Computed values

tetragonal Na2NiRuAs2 [P-4m2] | r2SCAN | crystallographic density D_x: 5.38 g cm⁻³ | atomization energy per atom: 3.57 eV atom⁻¹ | Fermi-level density of states: 0.557 per eV per atom
orthorhombic Y3AsS2 [Immm] | PBEsol | crystallographic density D_x: 5.22 g cm⁻³ | Fermi-level density of states: 0.38 per eV per atom
monoclinic K2Tl8Se5 [C2] | r2SCAN+rVV10 | crystallographic density D_x: 7.49 g cm⁻³ | atomization energy per atom: 2.87 eV atom⁻¹
CaTaO3 [Cmcm] | r2SCAN+rVV10 | crystallographic density D_x: 7.73 g cm⁻³ | energy relative to the most stable decomposition products: 132 meV per atom | atomization energy per atom: 6.93 eV atom⁻¹ | Fermi-level density of states: 0.30 per eV per atom
Ir4Be3B [Cmmm] | PBE | crystallographic density D_x: 15.59 g cm⁻³ | energy relative to the most stable decomposition products: 40 meV per atom | atomization energy per atom: 6.29 eV atom⁻¹ | Fermi-level density of states: 0.52 per eV per atom
K3GaP2 [Ibam] | r2SCAN | crystallographic density D_x: 2.36 g cm⁻³ | energy relative to the most stable decomposition products: 18 meV per atom | atomization energy per atom: 2.57 eV atom⁻¹
triclinic K3RhH4F10 [P-1] | r2SCAN+rVV10 | crystallographic density D_x: 2.81 g cm⁻³ | energy relative to the most stable decomposition products: 31 meV per atom | atomization energy per atom: 3.72 eV atom⁻¹
orthorhombic PbMn2O4 [C222_1] | r2SCAN+U+rVV10 | crystallographic density D_x: 7.40 g cm⁻³
NbV2 [Fd-3m] | r2SCAN | crystallographic density D_x: 7.15 g cm⁻³ | energy relative to the most stable decomposition products: 14 meV per atom | atomization energy per atom: 5.31 eV atom⁻¹ | Fermi-level density of states: 1.80 per eV per atom
ZnBe2MoN4 [I-4] | r2SCAN | crystallographic density D_x: 4.99 g cm⁻³ | atomization energy per atom: 4.92 eV atom⁻¹
TiRe2Al [Fm-3m] | r2SCAN | crystallographic density D_x: 12.76 g cm⁻³ | atomization energy per atom: 6.05 eV atom⁻¹ | Fermi-level density of states: 1.18 per eV per atom
orthorhombic La2NiSb [Pnma] | r2SCAN | crystallographic density D_x: 6.77 g cm⁻³
orthorhombic metaboric acid [Pna2_1] | r2SCAN+rVV10 | crystallographic density D_x: 2.70 g cm⁻³ | atomization energy per atom: 5.58 eV atom⁻¹ [observed: HBO2 (phase not stated): density = 2.486 g/cm³]
tetragonal Rb2KO(NO2) [I4cm] | r2SCAN+rVV10 | crystallographic density D_x: 3.14 g cm⁻³ | energy relative to the most stable decomposition products: 22 meV per atom | atomization energy per atom: 3.37 eV atom⁻¹
cubic zinc telluride [F-43m] | PBEsol | crystallographic density D_x: 5.745 g cm⁻³ | mean nearest-neighbour (NN) spacing: 2.626 Å | cell parameter a: 6.065 Å | mean Zn-site bond distance (CN = 4): 2.626 Å [observed: density = 5.72 g/cm³ (cubic, 298 K), a = 6.101 Å (zincblende, 298 K)]
hexagonal Ac5Ge3 [P6_3/mcm] | r2SCAN | crystallographic density D_x: 8.06 g cm⁻³ | energy relative to the most stable decomposition products: 64 meV per atom | atomization energy per atom: 4.36 eV atom⁻¹ | Fermi-level density of states: 0.69 per eV per atom
trigonal Ca3Cu2Zn2P4 [P-3m1] | PBE | crystallographic density D_x: 4.00 g cm⁻³ | energy relative to the most stable decomposition products: 0 meV per atom | atomization energy per atom: 3.44 eV atom⁻¹ | Fermi-level density of states: 0.02 per eV per atom
hexagonal LiTc2Rh3 [P-6m2] | r2SCAN | crystallographic density D_x: 10.28 g cm⁻³ | energy relative to the most stable decomposition products: 82 meV per atom | atomization energy per atom: 5.18 eV atom⁻¹ | Fermi-level density of states: 1.03 per eV per atom
monoclinic KTlO [Cm] | r2SCAN | crystallographic density D_x: 5.99 g cm⁻³ | energy relative to the most stable decomposition products: 32 meV per atom | atomization energy per atom: 3.00 eV atom⁻¹
rhombohedral silica [R-3m] | r2SCAN+rVV10 | crystallographic density D_x: 2.30 g cm⁻³ | atomization energy per atom: 6.52 eV atom⁻¹ [observed: SiO2 (phase not stated): density = 2.65 g/cm³ (crystalline), cohesive energy = 1861.3 kJ/mol, or 6.4305 eV per atom (atomization enthalpy from thermochemical formation enthalpies)]
Ag2VO4 [Imma] | r2SCAN | crystallographic density D_x: 5.97 g cm⁻³ | energy relative to the most stable decomposition products: 40 meV per atom | atomization energy per atom: 4.46 eV atom⁻¹
monoclinic NaAg3Se2 [C2/m] | r2SCAN | crystallographic density D_x: 6.18 g cm⁻³ | energy relative to the most stable decomposition products: 26 meV per atom | atomization energy per atom: 2.88 eV atom⁻¹
monoclinic AgS2 [Cc] | r2SCAN | crystallographic density D_x: 4.39 g cm⁻³ | atomization energy per atom: 2.93 eV atom⁻¹
CeCl2F6 [Cm] | r2SCAN | crystallographic density D_x: 3.52 g cm⁻³ | energy relative to the most stable decomposition products: 106 meV per atom | atomization energy per atom: 3.63 eV atom⁻¹
CrOCl [Pmmn] | r2SCAN+U+rVV10 | crystallographic density D_x: 3.62 g cm⁻³ [observed: density = 3.5 g/cm³]
YScIn [P3m1], 4 + 4 superlattice | PBE | crystallographic density D_x: 5.341 g cm⁻³ | mean nearest-neighbour (NN) spacing: 3.065 Å | cell parameter a: 5.222 Å | c: 13.10 Å | average distance from Sc to its 11 nearest neighbors: 3.303 Å | average distance from Y to its 11 nearest neighbors: 3.381 Å
tetragonal YOs2Be2 [I4/mmm], spin polarisation off | r2SCAN | crystallographic density D_x: 10.55 g cm⁻³ | atomization energy per atom: 5.70 eV atom⁻¹ | Fermi-level density of states: 0.742 per eV per atom
perovskite CsCaH3 [Pm-3m] | r2SCAN | crystallographic density D_x: 3.00 g cm⁻³ | energy relative to the most stable decomposition products: 6 meV per atom | atomization energy per atom: 2.46 eV atom⁻¹
tetragonal BaZn2Ge2 [I4/mmm] | r2SCAN | crystallographic density D_x: 6.36 g cm⁻³ | energy relative to the most stable decomposition products: -35 meV per atom | Fermi-level density of states: 0.14 per eV per atom
CaF2-type platinum dialuminide | PBEsol | crystallographic density D_x: 8.075 g cm⁻³ | mean nearest-neighbour (NN) spacing: 2.553 Å | cell parameter a: 5.895 Å | mean Al-site bond distance (CN = 4): 2.553 Å [observed: density = 7.963 g/cm³ (X-ray), a = 5.91 Å (fluorite, 298 K)]
NpCm2Si2 [P4/mbm] | r2SCAN | crystallographic density D_x: 10.74 g cm⁻³ | atomization energy per atom: 4.82 eV atom⁻¹ | Fermi-level density of states: 0.55 per eV per atom
tetragonal LiPt2Zn [I4/mmm] | r2SCAN | crystallographic density D_x: 14.07 g cm⁻³ | energy relative to the most stable decomposition products: 16 meV per atom | atomization energy per atom: 4.23 eV atom⁻¹ | Fermi-level density of states: 0.27 per eV per atom